At the r2SCAN+rVV10 with HSE06 band edges level, Ag (100) [Fm-3m] on FeSi (110) [P213], coincidence cell 3 (remark: this method failed a lab check: a barrier's change between two metals on one substrate) shows an electron barrier of 0.794 eV and a hole barrier of 0.661 eV.

According to DFT (r2SCAN), substitutional Pd on the Co site at the CoSi2(111)/Si(111) interface, type B orientation (1.95 x 10^14 cm^-2) (remark: an idealized interface; this method failed its lab check) has an electron barrier of 0.40 eV and a hole barrier of 0.38 eV.

According to r2SCAN+rVV10 with HSE06 band edges, TiW (110) [Fd-3m] [bcc (110)] on HgCdO2 (100) [C2/m] (remark: this method failed a lab check: a barrier's change between two metals on one substrate) has an electron barrier of -0.04 eV and a hole barrier of 1.89 eV.

According to r2SCAN+rVV10 with HSE06 band edges, Rh (001) deposited on bixbyite-type Sc2O3 (110) has an electron barrier of 2.84 eV.